Computed values

compound  space group  method  unscreened Drude plasma energy [eV]  lowest of the three principal unscreened plasma energies [eV]  lowest plasmon excitation energy [eV]  solar absorptance of an opaque sample [%]  fraction of daylight transmitted by a 10-nm-thick film [%]  hyperbolic window width [eV]
Ba2Au4GeSb3  No. 115  r²SCAN+rVV10  3.61  2.62  11.52  45  28  0.00